formula & space group & case & theory & remark & result & lab value \\
\hline
SrHfF6 & Cmme & - & r²SCAN & - & E$_{f}$ -4.18 eV per atom & - \\
zinc-blende gallium(III) arsenide & - & shear strain of +0.75% between the [110] and [001] directions & GGA-PBEsol & - & electron effective mass m* 0.02 m_e & unstrained GaAs (F-43m): electron mass = 0.068 m_e (Γ valley) \\
triclinic niobium trisulfide & - & - & r2SCAN+rVV10 & - & total magnetic moment per atom 0.00 Bohr magnetons per atom & - \\
gray tin (tin) & - & +1.6% (110) biaxial strain, out-of-plane dimension fixed & GFN1-xTB (tight binding) & - & total energy per atom referenced to zero strain 7.296 meV per atom; mean in-plane stress σ$_{∥}$ (positive = tensile) 2.026 GPa & - \\
rhombohedral AgInP$_{2}$Se$_{6}$ & R3 & - & r²SCAN & - & electron effective mass m* 0.25 m_e & - \\
orthorhombic LaCr$_{2}$B$_{6}$ & Immm & - & GGA-PBE & - & E$_{f}$ -0.53 eV per atom & - \\
tetragonal YHf$_{4}$OsAu$_{4}$ & P4/m & - & GGA-PBE & - & density 14.88 g cm⁻³; formation energy ΔE$_{cp}$ relative to the most competing phases 84 meV per atom; cohesive energy (E$_{coh}$) 5.60 eV per atom; DOS at E$_{F}$ 0.78 per eV per atom & - \\
monoclinic GeTeSe & Cc & - & r2SCAN+rVV10 & - & density 5.04 g cm⁻³; formation energy ΔE$_{cp}$ relative to the most competing phases 22 meV per atom; cohesive energy (E$_{coh}$) 3.24 eV per atom & GeTeSe (α): density = 5.6 g/cm³ \\
HfZr2B6 & R-3m & - & PET-OMAD-S (machine-learned potential) & - & volume per atom 10.0 Å³/atom & - \\
monoclinic Li$_{5}$MnO$_{6}$ & C2/m & - & r2SCAN+U & - & volume per atom 8.3 Å³/atom & - \\
antifluorite lithia & - & -2% (001) biaxial strain & GGA-PBEsol & - & total energy per atom referenced to zero strain 4.691 meV per atom; mean in-plane stress σ$_{∥}$ (positive = tensile) -4.867 GPa & - \\
tetragonal Ti$_{2}$Cd & I4/mmm & - & LDA & - & DOS near E$_{F}$ (about ±0.2 eV) 0.637 states/eV per atom; average Fermi velocity 2.957 10⁵ m/s & - \\
orthorhombic Rb$_{2}$LiSb & Cmcm & - & r2SCAN+rVV10 & - & density 3.22 g cm⁻³; formation energy ΔE$_{cp}$ relative to the most competing phases 1 meV per atom; cohesive energy (E$_{coh}$) 2.12 eV per atom & - \\
cubic MgNi & Pm$\bar{3}$m & - & r²SCAN & - & maximum atomic magnetic moment μ$_{max}$ 0.26 Bohr magnetons; volume magnetization μ$_{0M}$ 0.08 T; magnitude of the spin polarization at the Fermi level 42 %; energy advantage of parallel spin alignment over the best alternative arrangement 5 meV per magnetic atom & - \\
orthorhombic MgB$_{12}$C$_{2}$ & Imma & - & r²SCAN & - & calculated energy band gap 2.41 eV & - \\
Ca3La3Sb4 & P4/nmm & - & r²SCAN & - & maximum atomic magnetic moment μ$_{max}$ 0.12 Bohr magnetons; volume magnetization μ$_{0M}$ 0.00 T; magnitude of the spin polarization at the Fermi level 19 %; energy advantage of parallel spin alignment over the best alternative arrangement 38.1 meV per magnetic atom & - \\
trigonal TlAg$_{3}$S$_{2}$ & P$\bar{3}$m1 & - & HSE06 & - & calculated E$_{g}$^dir 2.44 eV; density 5.79 g cm⁻³; formation energy ΔE$_{cp}$ relative to the most competing phases 37 meV per atom & - \\
LuHO & Pnma & - & r2SCAN+rVV10 & - & total magnetic moment per atom 0.00 Bohr magnetons per atom & - \\
delafossite SmCuO$_{2}$ & - & - & DD-RSH-CAM & 4f levels left out & calculated energy band gap 4.80 eV & - \\
tetragonal Ti$_{2}$Ir & I4/mmm & - & linear response in PBEsol & - & electron-phonon coupling constant λ 0.15 & - \\
Cs2PtC2 & P-3m1 & - & WC & - & wavenumber of the lowest-lying optical phonon at the Brillouin zone centre (negative if imaginary) 29.67 cm⁻¹ & - \\
orthorhombic Fe$_{2}$OCl$_{4}$ & Cmc2$_{1}$ & - & PBE+U & - & volume per atom 29.1 Å³/atom & - \\
orthorhombic In$_{3}$AlSb$_{2}$P$_{2}$ & Pmm2 & - & MACE-MPA-0 (machine-learned potential) & - & B$_{0}$ 53 GPa & - \\
trigonal BaAlGeH & P3m1 & - & r2SCAN+rVV10 & - & total magnetic moment per atom 0.00 Bohr magnetons per atom & - \\